MgPb2I6 [C2/m], sheet, 3 layers / rVV10 / cleavage energy: 0.3 J/m2
SnVS4 [No. 12], isolated sheet, 2-layer-thick film / rVV10 / cleavage energy: 0.4 J/m2